DFT results

Zr3NbV8 [R3m]; r2SCAN meta-GGA; energy above the ground-state hull 64 meV per atom; atomisation energy per atom 5.02 eV atom⁻¹; N(E$_F$) 1.53 per eV per atom; Sommerfeld constant without mass enhancement 43.2 mJ/(mol K²); theoretical density 6.50 g/cm3
La3Pt2AuIn3 [P-62m]; r2SCAN meta-GGA; energy above the ground-state hull 0.0 meV per atom; atomisation energy per atom 4.78 eV atom⁻¹; N(E$_F$) 0.52 per eV per atom; Sommerfeld constant without mass enhancement 10.89 mJ/(mol K²); theoretical density 10.17 g/cm3; ΔH$_f$ (incl. SOC) -1.022 eV atom⁻¹
Ag$_2$MgBa [R3m, rhombohedral]; r2SCAN meta-GGA; energy above the ground-state hull 87 meV per atom; atomisation energy per atom 2.53 eV atom⁻¹; N(E$_F$) 0.53 per eV per atom; Sommerfeld constant without mass enhancement 5.04 mJ/(mol K²); theoretical density 5.38 g/cm3
GaPdZnO$_4$ [C2/m, monoclinic]; r2SCAN meta-GGA; energy above the ground-state hull 84 meV per atom; atomisation energy per atom 4.18 eV atom⁻¹; N(E$_F$) 0.03 per eV per atom; Sommerfeld constant without mass enhancement 0.56 mJ/(mol K²); theoretical density 6.60 g/cm3
LaAu10Zn2 [Fmmm]; r2SCAN meta-GGA; energy above the ground-state hull 21 meV per atom; atomisation energy per atom 3.49 eV atom⁻¹; N(E$_F$) 0.28 per eV per atom; Sommerfeld constant without mass enhancement 8.6 mJ/(mol K²); theoretical density 15.35 g/cm3; ΔH$_f$ (incl. SOC) -0.329 eV atom⁻¹
Ca2NiFeO6 [C2/m]; r²SCAN+U; energy above the ground-state hull 48 meV per atom; N(E$_F$) 0.19 per eV per atom; Sommerfeld constant without mass enhancement 4.6 mJ/(mol K²); theoretical density 4.63 g/cm3
La6YAl [P4/mmm]; r2SCAN meta-GGA; energy above the ground-state hull 59 meV per atom; atomisation energy per atom 3.98 eV atom⁻¹; N(E$_F$) 1.23 per eV per atom; Sommerfeld constant without mass enhancement 23.28 mJ/(mol K²); theoretical density 5.85 g/cm3
Ni4ZnB [Immm]; r2SCAN meta-GGA; energy above the ground-state hull 96 meV per atom; atomisation energy per atom 4.54 eV atom⁻¹; N(E$_F$) 0.50 per eV per atom; Sommerfeld constant without mass enhancement 7.02 mJ/(mol K²); theoretical density 8.46 g/cm3
Ba2Pd4InBi3 [P-4m2]; r²SCAN+rVV10; energy above the ground-state hull 47 meV per atom; atomisation energy per atom 3.95 eV atom⁻¹; N(E$_F$) 0.56 per eV per atom; Sommerfeld constant without mass enhancement 13.3 mJ/(mol K²); theoretical density 9.39 g/cm3; ΔH$_f$ (incl. SOC) -0.670 eV atom⁻¹
Co2NiPt2 [R3m], on the lattice of Co2NiAl2; PBEsol+DMFT; coefficient of the T-linear term in the electronic heat capacity 120.30 mJ/(mol K²)
Li$_2$Cs$_2$GeO$_4$ [P$\bar{1}$, triclinic]; r2SCAN meta-GGA; isochoric molar heat capacity at 50 K 52.2 J/(mol K); isochoric molar heat capacity at 100 K 92.7 J/(mol K); isochoric molar heat capacity at 200 K 147.6 J/(mol K); isochoric molar heat capacity at 298 K 178.2 J/(mol K); isochoric molar heat capacity at 600 K 209.7 J/(mol K); isochoric molar heat capacity at 1000 K 218.7 J/(mol K)
Ni$_{10}$YSi$_2$ [P4/nmm, tetragonal]; r2SCAN meta-GGA; energy above the ground-state hull 17 meV per atom; atomisation energy per atom 5.02 eV atom⁻¹; N(E$_F$) 0.73 per eV per atom; Sommerfeld constant without mass enhancement 22.4 mJ/(mol K²); theoretical density 7.99 g/cm3